Compound & Space group & Functional & Result \\
\hline
D022 zirconium trialuminide & - & EAM (force field) & unit cell volume (8 atoms) 148.1 Å³; volume per atom 18.51 Å³ \\
Nb2Mn & I4/mmm & LAK & unit cell volume (Z = 2) 99.33 Å³ \\
NbMo$_{3}$Se$_{6}$Te$_{2}$ & P3m1, No. 156 & rev-vdW-DF2 & unit-cell volume 263.6 Å³; number of formula units Z 1; volume per atom 21.96 Å³ \\
LiCaAlN$_{2}$ & P2$_{1}$/c, No. 14 & r²SCAN & cell volume V (Z = 8) 454.0 Å³ \\
W$_{3}$MoC$_{4}$ & Amm2, No. 38 & HSE12s+SOC & conventional cell volume 162.8 Å³; number of formula units Z 2 \\
BaSrZrTiO$_{6}$ & F$\bar{4}$3m, No. 216 & PBE+U & unit cell volume (40 atoms) 548.0 Å³; volume per atom 13.70 Å³ \\
Sr$_{2}$Rh$_{3}$Sn & R$\bar{3}$m, No. 166 & PBEsol & conventional cell volume (hexagonal axes) 359.9 Å³; number of atoms in the cell 18 \\
BaAg$_{2}$GeSe$_{2}$S$_{2}$ & C2, No. 5 & r2SCAN+rVV10 & unit cell volume (16 atoms) 396.6 Å³ \\